When BaSr2MnS4 (Cmcm) is calculated with r²SCAN+rVV10, the maximum spin moment within an atomic sphere is 4.06 μB.
We ran DFT-r2SCAN on EuIrIn4 (Pmma) and found that its maximum spin moment within an atomic sphere is 6.82 μB.
When Hg3MnTe4 (P-43m) is calculated with r²SCAN+rVV10, the maximum spin moment within an atomic sphere is 4.35 μB.
We ran DFT-r2SCAN on La2VPt3Ge4 (P-4m2) and found that its maximum spin moment within an atomic sphere is 2.11 μB.
When K4VBr6 (R-3c) is calculated with r²SCAN+U+rVV10, the maximum spin moment within an atomic sphere is 2.61 μB, the avg. spin splitting (VBM − 1 eV to VBM) is 0.001 eV, the average spin splitting in the lowest 1 eV of unoccupied states is 0.005 eV and the energy difference E_non-AM − E_AM between the most stable non-altermagnetic and altermagnetic orders is 0.1 meV per magnetic atom.
When CoNiGe2 (Pmc21) is calculated with DFT-r2SCAN, the maximum spin moment within an atomic sphere is 0.33 μB.
We ran r²SCAN+U on MgCoF4 (I41md) and found that its maximum spin moment within an atomic sphere is 2.64 μB, its avg. spin splitting (VBM − 1 eV to VBM) is 0.034 eV, its average spin splitting in the lowest 1 eV of unoccupied states is 0.014 eV and its energy difference E_non-AM − E_AM between the most stable non-altermagnetic and altermagnetic orders is 0.5 meV per magnetic atom.
When V2Mn4Zn3C3 (C2/c) is calculated with DFT-r2SCAN, the maximum spin moment within an atomic sphere is 2.61 μB, the avg. spin splitting (VBM − 1 eV to VBM) is 0.055 eV, the average spin splitting in the lowest 1 eV of unoccupied states is 0.051 eV, the maximum current spin polarization is 14 % and the energy difference E_non-AM − E_AM between the most stable non-altermagnetic and altermagnetic orders is 12 meV per magnetic atom.
We ran r²SCAN+rVV10 on CsCoScTe3 (Cmcm) and found that its maximum spin moment within an atomic sphere is 2.20 μB.
We ran r²SCAN+U on Ca5Co2Sc2O12 (C2) and found that its maximum spin moment within an atomic sphere is 1.02 μB, its avg. spin splitting (VBM − 1 eV to VBM) is 0.021 eV, its average spin splitting in the lowest 1 eV of unoccupied states is 0.045 eV and its energy difference E_non-AM − E_AM between the most stable non-altermagnetic and altermagnetic orders is -0.2 meV per magnetic atom.
When Sc3MoO6 (R-3) is calculated with r²SCAN+U, the maximum spin moment within an atomic sphere is 1.74 μB.
When NbVPd14 (P4/mmm) is calculated with DFT-r2SCAN, the maximum spin moment within an atomic sphere is 1.38 μB.
We ran DFT-r2SCAN on YCoGe (P4/nmm) and found that its maximum spin moment within an atomic sphere is 1.40 μB.
When Na2TcF7 (C2/c) is calculated with DFT-r2SCAN, the maximum spin moment within an atomic sphere is 1.15 μB.
We ran DFT-r2SCAN on Cr4ZnGeN2 (P-6m2) and found that its maximum spin moment within an atomic sphere is 2.27 μB and its energy difference E_non-AM − E_AM between the most stable non-altermagnetic and altermagnetic orders is -122 meV per magnetic atom.
We ran DFT-r2SCAN on BaRhAsO6 (P312) and found that its maximum spin moment within an atomic sphere is 0.87 μB.